Formula	Space group	Case	Method	Result
zinc-blende SiGe	-	+1.5% uniaxial strain along [110]	DFT (r2SCAN)	strain-induced change in total energy 2.233 meV/atom; uniaxial stress (tension positive) 2.318 GPa
Sc3MoB7	Cmcm	-	DFT (r2SCAN)	real permittivity ε′ at 633 nm 6.7; imaginary permittivity ε″ at 633 nm 17
KPbP	P63mc	-	r2SCAN+rVV10	me* (∥ ab) 0.15 m0; electron effective mass along [001] 0.32 m0
SrCaMgSbAs	Cmc21	-	r2SCAN+rVV10	E(VB) − E(VB−1) 0.13 eV